Simulation summary

Within r2SCAN with HSE06 band edges, the point defect V_S in monoclinic LaCuS2 (P2_1/c) (site 4e at 0.42 0.12 0.72) (remark: further charges may be stable) is found to have a (2+/0) level relative to the valence band maximum of 1.17 eV, a (2+/0) level's depth below the conduction band minimum of 1.03 eV, an acceptor ionization energy (0/-) of 1.84 eV, a (0/-) level's depth below the conduction band minimum of 0.35 eV, a (-/2-) level relative to the valence band maximum of 1.99 eV and a (-/2-) level's depth below the conduction band minimum of 0.20 eV.

Within rVV10, CsScS2 (P63/mmc) (-3% uniaxial strain along [1-100]) (remark: without LO-TO splitting) is found to have a highest phonon wavenumber at q = 0 (without LO–TO splitting) of 356 1/cm.

monoclinic Sr3CaSn4O12 (Pm) was studied in DFT (r2SCAN) (remark: without LO-TO splitting), where its highest phonon wavenumber at q = 0 (without LO–TO splitting) equals 743 1/cm.

Within DFT (r2SCAN), orthorhombic Ti5NbAl6 (Immm) is found to have a shear elastic modulus of 80.4 GPa, a Young's modulus of elasticity of 197 GPa, a transverse contraction ratio of 0.23, a mass density of 4.23 g/cm^3, a bulk modulus of 120 GPa and an AU of 0.99.

tetragonal Na2LiAsS4 (I-42m) was studied in DFT (r2SCAN), where its r2SCAN Eg w/o SOC equals 1.98 eV.

tetragonal SrIr2Ga2B (P4/mmm) was studied in DFT (r2SCAN), where its Sr-4d N(EF) per eV per Sr atom equals 0.42, its Ir-5d N(EF) per eV per Ir atom equals 0.73, its Ga-4s N(EF) per eV per Ga atom equals 0.035, its Ga-4p N(EF) per eV per Ga atom equals 0.29 and its B-2p N(EF) per eV per B atom equals 0.13.

Within r2SCAN+rVV10, monoclinic Na3Pr2HoSe6 (C2/m) (remark: 4f levels left out) is found to have an energy above the convex hull of 5 meV per atom and a mass density of 5.17 g/cm^3.

Within hybrid DFT (HSE06), RbCuC2 (P42/mmc) is found to have a theoretical smallest valence-to-conduction band separation at the same k-point of 3.09 eV and a theoretical Eg^SOC of 3.05 eV.

tetragonal EuAu2GaAl (P4/nmm) was studied in DFT (r2SCAN), where its abs(CQ) for Ga equals 2.66 MHz, its highest Ga NQR frequency equals 1.33 MHz, its Vzz(Al) equals -0.59 ×10²¹ V/m², its electric field gradient asymmetry η at the aluminum nucleus equals 0.01, its abs(CQ) for Al equals 2.08 MHz and its highest Al NQR frequency equals 0.624 MHz.

Within EAM (force field), tetragonal Pd2Ag (I4/mmm) is found to have a mean atomic volume of 15.4 Å³/atom.

Li2CrVO4 (P2/m) was studied in r2SCAN+U, where its site-projected magnetic moment of Cr equals 2.41 Bohr magnetons and its site-projected magnetic moment of V equals -1.49 Bohr magnetons.

Within r2SCAN+rVV10 with HSE06 band edges, Zr-terminated orthorhombic perovskite-type CaZrO3 (010) covered by RuAl (110) is found to have a ΦBn of 2.07 eV.

Mg3NiRh2Zn3 (P-62m) was studied in DFT (r2SCAN), where its Vzz(Mg) equals 1.12 ×10²¹ V/m², its electric field gradient asymmetry η at the magnesium nucleus equals 0.91, its abs(CQ) for Mg equals 5.39 MHz, its highest Mg NQR frequency equals 1.45 MHz, its Vzz(Ni) equals 0.51 ×10²¹ V/m² and its electric field gradient asymmetry η at the nickel nucleus equals 0.00.

The (001) surface of tetragonal Hf2TiO6 (P4_2/mnm) (9.4 Å film) was studied in HISS, where its surface ionization potential (IP) equals 6.68 eV.

Within DFT (r2SCAN), rhombohedral Ag3Ti3S8 (R-3m) is found to have a Vzz(Ti) of 3.24 ×10²¹ V/m², an electric field gradient asymmetry η at the titanium nucleus of 0.21, an abs(CQ) for Ti of 19.3 MHz and a highest Ti NQR frequency of 4.13 MHz.

Within hybrid DFT (HSE06), Te substituting for Se in Ni3In2Se2 (R-3m) (1 in 8) is found to have an average DOS within approximately ±0.4 eV of the Fermi level of 0.321 states/eV per atom.